Calculated properties

When YNbO4 (I41/amd) is calculated with DFT-r2SCAN, the ΔH_f is -3.40 eV/atom.
When MnPt₃Si₄Y₂ (P4̄m2) is calculated with DFT-r2SCAN, the V_zz(Y) is 3.61 ×10²¹ V/m², the EFG asymmetry parameter η at the Y site is 0.20, the V_zz(Mn) is -2.93 ×10²¹ V/m², the EFG asymmetry parameter η at the Mn site is 0.67, the Mn quadrupolar coupling magnitude is 23.4 MHz and the highest NQR transition frequency for Mn is 6.52 MHz.
We ran r2SCAN + SOC on Ba₃Hf₂Se₇ (I4/mmm) (remark: The undoped crystal's own electrons and holes change the coefficient by 10 μV/K or more up to 10¹⁸ per cm³ at 600 K and up to 10¹⁹ at 900 K, and the second set's often at heavier doping and lower temperature too. Those values, of which some even have their sign reversed, hang on the gap, and on giving electrons and holes the same relaxation time. r2SCAN usually makes a gap too narrow. HSE06 gives these bands a gap of 0.94 eV) and found that its S (undoped, 300 K) is -634 μV K⁻¹, its S (undoped, 600 K) is -425 μV K⁻¹ and its S (undoped, 900 K) is -309 μV K⁻¹.
We ran DFT-HSE06 on CeCs₂Np₂S₆ (C2/m) and found that its calculated E_gap is 1.73 eV.
We ran MS2 on chromium diphosphide (P6̄m2) (remark: doubtful: the gap is so narrow that the bands may be inverted) and found that its reciprocal of the direction-averaged inverse hole effective mass is 0.574 m_0.
We ran DFT-r2SCAN on Hf3Ir2Zn (Cmmm) and found that its V_zz(Zn) is -2.20 ×10²¹ V/m², its EFG asymmetry parameter η at the Zn site is 0.14, its Zn quadrupolar coupling magnitude is 6.48 MHz and its highest NQR transition frequency for Zn is 1.94 MHz.
When CN₂Nb₂W₂ (Imm2) is calculated with DFT-r2SCAN, the volume is 11.6 Å3/atom.
When PtVZr₂ (P4/mmm) is calculated with DFT-r2SCAN, the V-site μ_spin magnitude (incl. SOC) is 1.91 μB.
We ran DFT-r2SCAN on Ca₃Sn₇Zn₂ (P2/m) and found that its unscreened free-electron (Drude) plasma energy is 3.93 eV, its lowest of the three principal unscreened plasma energies is 2.25 eV, its lowest plasmon frequency is 12.65 eV, its plasmonic FOM (−Re ε/Im ε) at 633 nm is 0.45, its solar absorptance of an opaque sample is 31 % and its daylight transmittance of a 10 nm film is 22 %.
When Ag₂SSnTe₂ (Cmc2₁) (at 300 kelvin) is calculated with r2SCAN+rVV10, the third-order force as a percentage of the second-order force for classical thermal displacements is 25, the four-phonon percentage of the total scattering rate of heat-carrying phonons is 34 and the percentage contribution of tunneling to thermal conductivity is 23.
We ran r2SCAN with HSE06 band edges on indium phosphide (100) with a ScPt₃ overlayer (remark: this method failed its lab check) and found that its electron barrier height is 0.33 eV and its hole barrier height is 1.01 eV.
When AuSc₂ (P6̄2m) is calculated with DFT-r2SCAN, the average Bader charge of Sc is 1.48 e and the average Bader charge of Au is -2.96 e.
We ran r2SCAN+U+rVV10 on Cs3VCl7 (P4/mbm) and found that its average Bader charge of Cs is 0.88 e, its average Bader charge of V is 1.95 e and its average Bader charge of Cl is -0.66 e.
When In₂La₃N₇Sc₂ (I4/mmm) is calculated with DFT-PBEsol, the electronic DOS in a window of about ±0.4 eV centered on the Fermi energy is 0.069 states/eV per atom.
We ran DFT-PBEsol on Au₂SbSc (P4/mmm) (remark: without LO-TO splitting) and found that its highest optical phonon frequency at Γ is 227 cm^-1.
When Al₃Co₂Ni (P4/mmm) (with the lattice vectors of Co₂PtAl₃) is calculated with DFT-HSE06, the electronic DOS in a window of about ±0.2 eV centered on the Fermi energy is 0.186 states/eV per atom.
When the (10-11) surface of K3Nb3O6(BO3)2 (P-62m) (ending in half a plane of NbO over K, from the bulk band edges) is calculated with DFT-HSE06, the surface IP is 6.43 eV.
We ran r2SCAN with HSE06 band edges on As on N's site in Si2ON2 (Cmc21) (in the growth that favours it most) (remark: further charges may be stable) and found that its energy of formation for net charge +3 with the electron chemical potential at the VBM is 1.92 eV, its energy of formation for net charge +1 with the electron chemical potential at the VBM is 2.03 eV, its energy of formation for net charge 0 with the electron chemical potential at the VBM is 3.04 eV, its energy of formation for net charge -1 with the electron chemical potential at the VBM is 9.10 eV and its energy of formation for net charge -2 with the electron chemical potential at the VBM is 14.20 eV.
We ran RPA+ on HSE06's orbitals on Naᵢ migration in zinc blende ZnS (1+ charge state) (remark: this method missed its lab check) and found that its activation energy for 3D migration is 1.03 eV.
We ran DFT-r2SCAN on Na2Cu2NpSe4 (C2/m) and found that its maximum spin moment within an atomic sphere is 3.12 μB.
When non-crystalline GeSbTeSe (atomic ratio Ge:Sb:Te:Se = 6:20:63:11) is calculated with r2SCAN with HSE06's shift (remark: a learned potential made the glass; this method failed a lab check: Tauc gap, between like materials), the calculated Tauc gap is 0.629 eV.
When BaO₆TeTi (P3̄1c) is calculated with DFT-r2SCAN, the calculated E_gap is 3.07 eV.
We ran r2SCAN+rVV10 on Na2Ge(OH)6 (P-3) and found that its ΔH_f is -1.46 eV/atom.
We ran DFT-r2SCAN on As₄PdRh₃Sr₂ (P4̄m2) and found that its minimum rhodium–arsenic bond distance d_min is 2.47 Å, its minimum palladium–arsenic bond distance d_min is 2.56 Å and its minimum strontium–arsenic bond distance d_min is 3.26 Å.
We ran r2SCAN+rVV10 on cobalt monocarbide (P3̄m1) and found that its ΔH_f is 0.19 eV/atom.
When O vacancy in HfZrO4 (Pc) (an ordered alloy) is calculated with DFT-HSE06, the net spin magnetic moment m_s at defect charge +2 is 0 μB, the net spin magnetic moment m_s at defect charge +1 is 1 μB, the net spin magnetic moment m_s at defect charge 0 is 0 μB, the net spin magnetic moment m_s at defect charge -1 is 1 μB and the net spin magnetic moment m_s at defect charge -2 is 0 μB.
When a (111̄) slab of potassium hexachlororuthenate(IV) (C2/m) (KCl₂-terminated, with Cl beneath, from the bulk band edges) is calculated with DFT-HSE06, the surface IP is 6.91 eV.
We ran DFT-r2SCAN on BiSb₃ (R3̄m) and found that its volume is 33.3 Å3/atom.
We ran DFT-HSE06 on H₂LiPSe₂ (C2/m) and found that its calculated E_gap is 2.46 eV.
When AsIrV₆ (Pm3̄) is calculated with DFT-r2SCAN, the unscreened free-electron (Drude) plasma energy is 2.65 eV, the lowest plasmon frequency is 22.21 eV, the plasmonic FOM (−Re ε/Im ε) at 633 nm is 0.24, the solar absorptance of an opaque sample is 34 %, the daylight transmittance of a 10 nm film is 12 % and the average imaginary part of the interband relative permittivity (800–2500 nm) is 55.
When cadmium germanium phosphide chalcopyrite is calculated with DFT-r2SCAN, the band center ε_3p − E_VBM of occupied P states is -2.85 eV.
When LaAgAs2 (Fmm2) is calculated with DFT-r2SCAN, the average imaginary part of the interband relative permittivity (800–2500 nm) is 8.8.